r2SCAN run on Zn5Al2 in C2/c finished: unit cell volume = 421.8 Å³, number of atoms in the cell = 28
r2SCAN run on Ba5SrS5O in Cm finished: volume of the conventional unit cell = 728.2 Å³, number of formula units Z = 2
WC run on NiCo2Al3 in P4/mmm, tetragonal finished: unit cell volume (6 atoms) = 69.26 Å³
vdW-DF3-opt2 run on Al3N2Sb in P3m1, trigonal finished: unit cell volume (Z = 2) = 186.9 Å³, volume per atom = 15.58 Å³
r2SCAN run on NiIr3Si4 in P2_1/m, monoclinic finished: cell volume (16 atoms) = 220.2 Å³, volume per atom = 13.76 Å³
r2SCAN run on YGa4 in P2_1/m, monoclinic finished: conventional cell volume = 196.1 Å³, number of atoms in the cell = 10
PBEsol run on Tl2FeFCl3 in Immm, orthorhombic (remark: not the ground state) finished: cell volume (14 atoms) = 323.9 Å³
r2SCAN run on ThNi2 in I41/amd finished: volume of the unit cell (Z = 4) = 217.4 Å³
PET-OMat-S (machine-learned potential) run on Zr3TaN4 in Pmm2, orthorhombic finished: unit cell volume = 93.86 Å³, number of atoms in the cell = 8
PBE run on HgS in P3_221, trigonal (remark: doubtful) finished: volume of the conventional unit cell = 168.3 Å³, number of atoms in the cell = 6
PBEsol run on Na3H2At in I4/mmm, tetragonal finished: conventional cell volume (12 atoms) = 248.4 Å³
LDA run on In2AlP2Sb in P3m1, trigonal finished: cell volume = 155.5 Å³, number of formula units Z = 1